First-principles data

Calculations on Y2Al2Ge3 (C2/m, #12) with r²SCAN yield an elastic constant C11 of 146 GPa, an elastic constant C12 of 39.6 GPa, an elastic constant C13 of 49.2 GPa, an elastic constant C22 of 140 GPa, an elastic constant C23 of 67.8 GPa and an elastic constant C33 of 93.4 GPa.

Calculations on MnSn (P63/mmc, #194) with r²SCAN yield an elastic constant C11 of 84.5 GPa, an elastic constant C12 of 56.6 GPa, an elastic constant C13 of 52.8 GPa, an elastic constant C33 of 102 GPa and an elastic constant C44 of 69.5 GPa.

Calculations on MnPd3Ga (C2/c, #15) with r²SCAN yield an elastic constant C46 of -18.0 GPa.

Calculations on AgPdF4 (C2/m, #12) with r²SCAN yield an elastic constant C46 of 0.3 GPa.

Calculations on Zr3O3N2 (Cm, #8) with r²SCAN yield an elastic constant C46 of -0.3 GPa.

Calculations on Sr4P3 (I-43d, #220) with r2SCAN+rVV10 yield an elastic constant C11 of 91.7 GPa, an elastic constant C12 of 21.5 GPa and an elastic constant C44 of 19.0 GPa.

With r2SCAN+rVV10, we obtain for germanium diiodide (GeI2) (R-3m, #166) an elastic constant C11 of 43.3 GPa, an elastic constant C12 of 12.5 GPa, an elastic constant C13 of 8.4 GPa, an elastic constant C33 of 24.3 GPa, an elastic constant C44 of 5.9 GPa and an elastic constant C14 of -0.4 GPa.

With r²SCAN, we obtain for Er(SO4)(OH) (P21/c, #14) an elastic constant C11 of 166 GPa, an elastic constant C12 of 60.1 GPa, an elastic constant C13 of 59.0 GPa, an elastic constant C22 of 109 GPa, an elastic constant C23 of 22.8 GPa and an elastic constant C33 of 152 GPa.

Calculations on Ca2PtSnO6 (P21/c) with r²SCAN yield an elastic constant C44 of 82.7 GPa, an elastic constant C55 of 60.5 GPa, an elastic constant C66 of 96.0 GPa, an elastic constant C15 of -5.4 GPa, an elastic constant C25 of -4.8 GPa and an elastic constant C35 of 16.8 GPa.

Calculations on Ti6MnBi2 (P-62m, #189) with r²SCAN yield an elastic constant C11 of 173 GPa, an elastic constant C12 of 84.8 GPa, an elastic constant C13 of 68.0 GPa, an elastic constant C33 of 115 GPa and an elastic constant C44 of 70.4 GPa.

Calculations on Au3Sn2Te2 (C2/m) with r2SCAN+rVV10 yield an elastic constant C11 of 70.0 GPa, an elastic constant C12 of 38.5 GPa, an elastic constant C13 of 37.1 GPa, an elastic constant C22 of 95.2 GPa, an elastic constant C23 of 45.2 GPa and an elastic constant C33 of 77.4 GPa.

With r2SCAN+rVV10, we obtain for Ba2MnInSe5 (Cmc21) an elastic constant C44 of 7.1 GPa, an elastic constant C55 of 24.9 GPa and an elastic constant C66 of 21.7 GPa.

Calculations on Sm2Mo2O7 (I41/a, #88) with r2SCAN+U yield an elastic constant C16 of -0.1 GPa.

With r²SCAN, we obtain for YSc2Se3 (Immm, #71) an elastic constant C44 of 24.4 GPa, an elastic constant C55 of 86.3 GPa and an elastic constant C66 of 24.6 GPa.

Calculations on LaMg2Pd4Al (R-3m, #166) with r²SCAN yield an elastic constant C11 of 138 GPa, an elastic constant C12 of 76.7 GPa, an elastic constant C13 of 69.3 GPa, an elastic constant C33 of 107 GPa, an elastic constant C44 of 19.8 GPa and an elastic constant C14 of -4.3 GPa.

With r2SCAN+rVV10, we obtain for C9H8MgN2O6 (Cc, #9) an elastic constant C44 of 8.1 GPa, an elastic constant C55 of 9.3 GPa, an elastic constant C66 of 12.7 GPa, an elastic constant C15 of 4.5 GPa, an elastic constant C25 of 9.0 GPa and an elastic constant C35 of 5.8 GPa.

With r²SCAN, we obtain for SrAuZnGa2 (I-4m2) an elastic constant C11 of 113 GPa, an elastic constant C12 of 29.5 GPa, an elastic constant C13 of 55.8 GPa, an elastic constant C33 of 102 GPa, an elastic constant C44 of 24.2 GPa and an elastic constant C66 of 20.7 GPa.

With r²SCAN, we obtain for Sc3Rh4As4 (Immm, #71) an elastic constant C44 of 65.9 GPa, an elastic constant C55 of 51.1 GPa and an elastic constant C66 of 74.5 GPa.

With r²SCAN, we obtain for W2Mo (P-3m1, #164) an elastic constant C11 of 497 GPa, an elastic constant C12 of 201 GPa, an elastic constant C13 of 214 GPa, an elastic constant C33 of 486 GPa, an elastic constant C44 of 160 GPa and an elastic constant C14 of 18.6 GPa.

Calculations on La4IrAsSe2 (P2/m, #10) with r2SCAN+rVV10 yield an elastic constant C11 of 128 GPa, an elastic constant C12 of 40.6 GPa, an elastic constant C13 of 52.6 GPa, an elastic constant C22 of 111 GPa, an elastic constant C23 of 47.0 GPa and an elastic constant C33 of 105 GPa.

Calculations on SnTe5 (C2/m, #12) with r2SCAN+rVV10 yield an elastic constant C46 of 3.4 GPa.

Calculations on Ti5S2 (C2/c) with r²SCAN yield an elastic constant C46 of -8.8 GPa.

With r²SCAN, we obtain for SrB2Se4 (P21/c, #14) an elastic constant C46 of -8.8 GPa.

Calculations on Ag4Zn3In (Immm) with r²SCAN yield an elastic constant C11 of 105 GPa, an elastic constant C12 of 91.8 GPa, an elastic constant C13 of 81.3 GPa, an elastic constant C22 of 140 GPa, an elastic constant C23 of 51.0 GPa and an elastic constant C33 of 124 GPa.